Simulation summary

orthorhombic CaMgCo2Ni2 in #44
functional: r²SCAN
heat of formation: 0.0 eV/atom

orthorhombic Mg2PbP2 in #62
functional: r²SCAN
atomic volume: 24 Å^3/atom

BaEuAl4O8 in P-31m
functional: r²SCAN
remark: the magnetic order is undecided
maximum local magnetic moment: 6.79 Bohr magnetons
magnetic polarization J: 0.43 T
E(lowest non-FM order) − E(FM): 0.0 meV per magnetic atom

Pb2SSe in R-3m, +0.5% biaxial strain in the (0001) plane
functional: GGA-PBE
remark: without LO-TO splitting
maximum zone-center phonon frequency (no LO-TO splitting): 183 1/cm

hexagonal EuAuSi in #194
functional: r²SCAN
atomic volume: 23 Å^3/atom

tetragonal Ta2Si in #140
functional: r²SCAN
phonon-limited in-plane resistivity ρ_ab at 300 K: 42.12 μΩ cm
ρ_ph(300 K) along c: 26.49 μΩ cm
electron-phonon coupling strength λ: 0.392
electron MFP at 300 K: 5.273 nm
observed: resistivity = 124 μΩ cm (C16)

tetragonal TlCd in #123
functional: GGA-PBEsol
aggregate shear-wave velocity V_S: 0.698 km/s
Debye temperature Θ_D from the average sound velocity: 80.65 K

hexagonal Hf5CuSb3 in #193
functional: r²SCAN+rVV10
crystallographic density D_x: 12.29 g/cm3
ΔE vs. competing phases: -28 meV/atom
cohesion energy: 5.68 eV/atom
D(E_F): 0.41 per eV per atom

rock-salt BaS
functional: GGA-PBE
hole conductivity effective mass (directional harmonic mean): 0.582 mₑ

Ti–V_O–Sr complex (threefold O site) in HfO2 at Δμ(O) = −1 eV
functional: VASP (PBEsol, Makov-Payne)
remark: Fermi level 2 eV below the conduction edge
ΔE_f: 1.92 eV

Cu3Cd3P4 in P-43m
functional: PET-OMAD-S (machine-learned potential)
bulk modulus: 85 GPa

ZrCd in Pmma
functional: r²SCAN
maximum local magnetic moment: 0.52 Bohr magnetons
magnetic polarization J: 0.00 T
absolute value of the spin polarization at E_F: 0.0 %
E(lowest non-FM order) − E(FM): -28.5 meV per magnetic atom